Computed values

AgBiO2 (space group R-3m) by SevenNet-0 (machine-learned potential) -> volume of the conventional unit cell (hexagonal axes, Z = 3) 191.0 Å³
Pd12Cu6Al (space group R-3) by DFT-r2SCAN -> volume of the conventional unit cell (hexagonal axes) 789.4 Å³, number of formula units Z 3, volume per atom 13.85 Å³
MgMoF5 (space group P2_1/c) by r2SCAN+U -> volume of the conventional unit cell 372.1 Å³, number of atoms in the cell 28
Zr2PdH2 (space group I4/mmm) by DFT-PBE -> volume of the conventional unit cell 130.1 Å³, number of atoms in the cell 10, volume per atom 13.01 Å³
Ruddlesden-Popper Sr3Hf2O7 (space group Cmc2_1) by DFT-r2SCAN -> volume of the conventional unit cell 699.4 Å³, number of formula units Z 4
RaOs2O6 (space group P-1) by DFT-r2SCAN -> volume of the conventional unit cell (Z = 2) 233.3 Å³
YPt2Al (space group R-3m) by SCAN -> volume of the conventional unit cell (hexagonal axes, 12 atoms) 225.0 Å³, volume per atom 18.75 Å³
Co2RhNi3Mg6 (space group Immm) by BLYP -> volume of the conventional unit cell 351.1 Å³, number of atoms in the cell 24
LaC8 (space group P6/mmm) by r2SCAN+SOC -> volume of the conventional unit cell (Z = 1) 101.7 Å³, volume per atom 11.31 Å³
Hf3MoN2 (space group Cc) by DFT-PBE -> volume of the conventional unit cell (Z = 4) 346.4 Å³
InGaPAs (space group Cm) by DFT-PBE -> volume of the conventional unit cell 399.4 Å³, number of formula units Z 4
Ti4CoAg3 (space group P4/mmm) by r2SCAN+rVV10 -> volume of the conventional unit cell 127.9 Å³, number of atoms in the cell 8
AlPdAu6 (space group I4/mmm) by DFT-HSE06 -> volume of the conventional unit cell (Z = 2) 268.6 Å³, volume per atom 16.79 Å³
MgZn3Si4O12 (space group C2) by DFT-PBEsol -> volume of the conventional unit cell (40 atoms) 561.0 Å³, volume per atom 14.02 Å³
Sc3In3AlN7 (space group R3m) by MACE-MPA-0 (machine-learned potential) -> volume of the conventional unit cell (hexagonal axes) 492.0 Å³, number of formula units Z 3
Cs2PbSnI6 (space group P4/mmm) by DFT-PBE -> volume of the conventional unit cell 513.9 Å³, number of atoms in the cell 10